Simulation summary

CaY2Te4 (No. 10), temp. 600 K
functional: r2SCAN+rVV10
median mean free path (MFP) of heat-conducting phonons: 12 nm
median heat-carrier speed: 1.6 km/s
median relaxation time τ of the heat carriers: 8.5 ps

SrAl2Sb2O7 (No. 155), temp. 300 K
functional: r2SCAN meta-GGA
median mean free path (MFP) of heat-conducting phonons: 29 nm
median heat-carrier speed: 2.5 km/s
median relaxation time τ of the heat carriers: 11 ps

K4Hf5O12 (No. 164), temp. 300 K
functional: r2SCAN meta-GGA
median mean free path (MFP) of heat-conducting phonons: 23 nm
median heat-carrier speed: 2.6 km/s
median relaxation time τ of the heat carriers: 8.5 ps

Mg3MnN4 (No. 31), temp. 300 K
functional: r2SCAN meta-GGA
median mean free path (MFP) of heat-conducting phonons: 80 nm
median heat-carrier speed: 4.0 km/s
median relaxation time τ of the heat carriers: 18 ps

Cs2LiVS4 (No. 70), temp. 300 K
functional: r2SCAN+rVV10
median mean free path (MFP) of heat-conducting phonons: 3.9 nm
median heat-carrier speed: 1.4 km/s
median relaxation time τ of the heat carriers: 3.4 ps

Ga2S3 (No. 44), temp. 300 K
functional: r2SCAN meta-GGA
median mean free path (MFP) of heat-conducting phonons: 80 nm
median heat-carrier speed: 2.5 km/s
median relaxation time τ of the heat carriers: 30 ps

VSe5 (No. 63), temp. 300 K
functional: r2SCAN+rVV10
median mean free path (MFP) of heat-conducting phonons: 23 nm
median heat-carrier speed: 1.9 km/s
median relaxation time τ of the heat carriers: 11 ps

BeO (No. 176), temp. 300 K
functional: r2SCAN meta-GGA
median mean free path (MFP) of heat-conducting phonons: 150 nm
median heat-carrier speed: 6.2 km/s
median relaxation time τ of the heat carriers: 23 ps

BaY2Te4 (No. 63), temp. 600 K
functional: r2SCAN+rVV10
median mean free path (MFP) of heat-conducting phonons: 3.6 nm
median heat-carrier speed: 1.4 km/s
median relaxation time τ of the heat carriers: 2.8 ps

FeP3O11 (C2/c), at 300 K
functional: r2SCAN+U
median mean free path (MFP) of heat-conducting phonons: 16 nm
median heat-carrier speed: 2.6 km/s
median relaxation time τ of the heat carriers: 7.9 ps

Sr2CaO3 (No. 164), temp. 300 K
functional: r2SCAN meta-GGA
median mean free path (MFP) of heat-conducting phonons: 40 nm
median heat-carrier speed: 3.3 km/s
median relaxation time τ of the heat carriers: 11 ps

CoPtRuO6 (No. 163), temp. 600 K
functional: r2SCAN+U
median mean free path (MFP) of heat-conducting phonons: 14 nm
median heat-carrier speed: 2.7 km/s
median relaxation time τ of the heat carriers: 4.6 ps

YbAl2S4 (No. 66), temp. 600 K
functional: r2SCAN meta-GGA
median mean free path (MFP) of heat-conducting phonons: 4.4 nm
median heat-carrier speed: 2.5 km/s
median relaxation time τ of the heat carriers: 1.5 ps

LaMoO4 (No. 63), temp. 300 K
functional: r2SCAN+U
median mean free path (MFP) of heat-conducting phonons: 31 nm
median heat-carrier speed: 2.9 km/s
median relaxation time τ of the heat carriers: 9.8 ps

wurtz-stannite Ag2MnSnS4, temp. 300 K
functional: r2SCAN meta-GGA
median mean free path (MFP) of heat-conducting phonons: 25 nm
median heat-carrier speed: 1.5 km/s
median relaxation time τ of the heat carriers: 14 ps

Co2O(PO4) (No. 15), temp. 300 K
functional: r2SCAN+U
median mean free path (MFP) of heat-conducting phonons: 19 nm
median heat-carrier speed: 3.5 km/s
median relaxation time τ of the heat carriers: 5.7 ps